{"formula": "B₂S₃", "sg": "Cmc2₁", "xc": "r2SCAN+D3(BJ)", "unit cell volume (Z = 4) [Å³]": 282.2, "volume per atom [Å³]": 14.11}
{"formula": "bcc Fe", "sg": "Im3̄m", "xc": "DFT-LDA", "cell volume V [Å³]": 20.96, "number of atoms in the cell": 2}
{"formula": "Ag₂BaO₂", "sg": "I4₁/amd", "xc": "DFT (PBE)", "cell volume V (Z = 4) [Å³]": 385.6}
{"formula": "PrMnO2S", "sg": "P4/mmm", "xc": "DFT (PBE)", "cell volume V [Å³]": 72.35, "number of atoms in the cell": 5, "volume per atom [Å³]": 14.47}
{"formula": "CuTa₃Se₆", "sg": "P6̄2m", "xc": "DFT (r2SCAN)", "unit cell volume [Å³]": 240.5, "number of atoms in the cell": 10}
{"formula": "TiAl3", "sg": "Cmmm", "xc": "DFT (r2SCAN)", "unit-cell volume [Å³]": 127.6, "number of atoms in the cell": 8}
{"formula": "MnGaI", "sg": "P3̄m1", "xc": "r2SCAN+rVV10", "cell volume [Å³]": 148.9, "number of formula units Z": 2, "volume per atom [Å³]": 24.82}
{"formula": "BaCaZnAs₂", "sg": "Cmc2₁", "xc": "DFT (PBEsol)", "unit cell volume [Å³]": 517.3, "number of formula units Z": 4, "volume per atom [Å³]": 25.87}
{"formula": "Ag₂S", "sg": "P2₁2₁2₁", "xc": "r2SCAN+rVV10", "unit cell volume (Z = 4) [Å³]": 215.2}
{"formula": "InAlSb2", "sg": "P3m1", "xc": "DFT (PBEsol)", "unit cell volume [Å³]": 127.0, "number of formula units Z": 1, "volume per atom [Å³]": 31.75}
{"formula": "Cd2ZnSTe2", "sg": "Imm2", "xc": "DFT (r2SCAN)", "conventional cell volume (12 atoms) [Å³]": 353.0}
{"formula": "Ba₂HgS₅", "sg": "Pnma", "xc": "RPBE", "unit-cell volume [Å³]": 975.0, "number of atoms in the cell": 32, "volume per atom [Å³]": 30.47}